DFT results

W63Ti19Al18 metallic glass was studied in r²SCAN (remark: a learned potential made the glass; some cells are partly ordered), where its density equals 13.3 g/cm³. Within r²SCAN, ordered Mg0.5Hg0.5O (space group R-3m) is found to have a density of 8.00 g/cm³ and a cohesive energy of 3.65 eV/atom. RuLaSi (space group P4/nmm) was studied in r²SCAN, where its density equals 6.88 g/cm³, its energy above competing phases equals -32 meV/atom, its cohesive energy equals 5.81 eV/atom and its states at Fermi level equals 0.73 per eV per atom. PbHf4C2As (space group P-6m2) was studied in r²SCAN, where its density equals 12.60 g/cm³, its mean distance to the nearest neighbour equals 2.454 Å, its lattice constant a equals 3.396 Å, its lattice constant c equals 13.46 Å and its mean distance from the Pb site to its 12 nearest neighbours equals 3.265 Å. K2NiF4-type MnSr2O4 was studied in r²SCAN, where its density equals 5.47 g/cm³, its energy above competing phases equals -5 meV/atom and its cohesive energy equals 5.37 eV/atom. Within r²SCAN+rVV10, a-Si0.58Ca0.42O0.84N0.49 (remark: a learned potential made the glass) is found to have a density of 2.908 g/cm³, a Young's modulus of 101.369 GPa, a mean coordination of the cations of 4.878, a mean bond length of 2.071 Å and a formation energy of -2.462 eV/atom. Within r²SCAN, Cu10MgSr (space group Pmmm) is found to have a density of 7.09 g/cm³, an energy above competing phases of 29 meV/atom, a cohesive energy of 3.57 eV/atom and a states at Fermi level of 0.30 per eV per atom. Within GGA-PBEsol, ScZrNi2 (space group Fm-3m) is found to have a density of 6.759 g/cm³, a mean distance to the nearest neighbour of 2.725 Å, a lattice constant a of 6.293 Å and a mean distance from the Ni site to its 8 nearest neighbours of 2.725 Å. WSnO3 (space group P-1) (non-spin-polarized) was studied in r²SCAN+rVV10, where its density equals 7.59 g/cm³ and its cohesive energy equals 5.88 eV/atom. Co2Ni3Al3 (space group Amm2) was studied in GGA-PBEsol, where its density equals 6.933 g/cm³, its mean distance to the nearest neighbour equals 2.416 Å, its lattice constant a equals 3.733 Å, its lattice constant b equals 7.394 Å, its lattice constant c equals 6.506 Å and its mean distance from Co to its 8 nearest neighbours equals 2.470 Å. a-S50As32Ge18 was studied in r²SCAN+rVV10 (remark: a learned potential made the glass), where its density equals 3.318 g/cm³, its Young's modulus equals 19.911 GPa, its mean coordination equals 2.670, its mean bond length equals 2.314 Å and its formation energy equals -0.135 eV/atom. Fe3Si (space group P63/mmc) was studied in r²SCAN, where its density equals 7.09 g/cm³, its energy above competing phases equals 46 meV/atom, its cohesive energy equals 4.82 eV/atom and its states at Fermi level equals 0.56 per eV per atom. In the lab, Fe3Si (cubic, Fm-3m) shows a density of 7.23 g/cm³. Within r²SCAN, Zn5O4S (space group P63/mmc) is found to have a density of 6.42 g/cm³, an energy above competing phases of 269 meV/atom, a cohesive energy of 3.40 eV/atom and a states at Fermi level of 0.05 per eV per atom. Within r²SCAN+rVV10, SnTiO3 (space group I4/m) is found to have a density of 5.06 g/cm³. Within r²SCAN+rVV10, SiNH (space group Pmn2_1) (non-spin-polarized) is found to have a density of 2.19 g/cm³ and a cohesive energy of 4.74 eV/atom. Co42Fe39B19 metallic glass was studied in r²SCAN (remark: a learned potential made the glass), where its density equals 7.87 g/cm³. a-SiO2-K2O-BaO-GeO2 (molar ratio 68.2:17.6:7.1:7.1) was studied in r²SCAN+rVV10 (remark: a learned potential made the glass), where its density equals 2.702 g/cm³, its Young's modulus equals 42.3 GPa, its mean coordination of the cations equals 5.01, its mean bond length equals 2.222 Å and its formation energy equals -2.78 eV/atom. Within r²SCAN, RuSc6S2 (space group P-62m) is found to have a density of 4.239 g/cm³, a mean distance to the nearest neighbour of 2.742 Å, a lattice constant a of 7.259 Å, a lattice constant c of 3.734 Å and a mean distance from the S site to its 9 nearest neighbours of 2.846 Å. Within a learned potential, amorphous Si39Mg37Sr24 oxynitride with 21% N is found to have a density of 3.330 g/cm³, a number density of 74.751 atoms/nm³ and a mean coordination of the cations of 4.976. Within r²SCAN+rVV10, a-Ge40Te39S21 (remark: a learned potential made the glass) is found to have a density of 4.739 g/cm³, a Young's modulus of 25.338 GPa, a mean coordination of 2.810, a mean bond length of 2.527 Å and a formation energy of -0.045 eV/atom. Ge2Se5 (space group C2/c) was studied in r²SCAN+rVV10, where its density equals 4.76 g/cm³, its energy above competing phases equals 48 meV/atom and its cohesive energy equals 3.30 eV/atom. Au2PdCoFe4 (space group I4/mmm) was studied in GGA-PBEsol, where its density equals 12.31 g/cm³, its mean distance to the nearest neighbour equals 2.576 Å, its lattice constant a equals 3.753 Å, its lattice constant c equals 14.99 Å and its mean distance from the Au site to its 12 nearest neighbours equals 2.723 Å. Sn2SO2 (space group Cm) was studied in r²SCAN+rVV10, where its density equals 5.276 g/cm³, its mean distance to the nearest neighbour equals 2.172 Å, its lattice constant a equals 14.81 Å, its lattice constant b equals 3.369 Å, its lattice constant c equals 8.323 Å and its β of the conventional cell equals 114.0 °. a-Sn0.4Zn0.36In0.24O1.52 was studied in r²SCAN+rVV10 (remark: a learned potential made the glass), where its density equals 6.45 g/cm³.